DFT results

Compound  Space group  Theory  ħω_p (intraband, unscreened) [eV]  Smallest principal Drude plasma energy ħω_p [eV]  Energy of the lowest plasmon mode [eV]  Solar absorptance of an opaque sample [%]  Daylight transmittance of a 10 nm film [%]  Width of the photon-energy range with hyperbolic dispersion [eV]
MoHf  Imma  r²SCAN  5.10  4.19  13.80  40  21  0.00